Within rev-vdW-DF2, PbSnO2 (Pma2) is found to have a unit cell volume (8 atoms) of 150.2 Å³ and a volume per atom of 18.78 Å³.

Within DFT (PBEsol), NbNi4 (I4/m) is found to have a unit cell volume of 116.3 Å³ and a number of atoms in the cell of 10.

Within PET-OMat-S (machine-learned potential), Au3Cu4Si (P4/mmm) is found to have a unit cell volume of 115.2 Å³ and a number of formula units Z of 1.

C6H12N2O8 (P-1) was studied in r2SCAN+D3(BJ), where its unit cell volume equals 242.0 Å³ and its number of atoms in the cell equals 28.

La2NiPtO6 (C2/m) was studied in r2SCAN+U, where its unit cell volume (20 atoms) equals 248.4 Å³.

Within PET-OMat-S (machine-learned potential), LiRuP (P-62m) is found to have a unit cell volume of 114.8 Å³ and a number of atoms in the cell of 9.

Mg8MoCd7AlSn15As32 (P-4) was studied in r2SCAN+rVV10, where its unit cell volume equals 1749 Å³ and its number of atoms in the cell equals 64.

Within PET-OMat-S (machine-learned potential), Fe3Co4Ge (P4/mmm) is found to have a unit cell volume (Z = 1) of 93.24 Å³.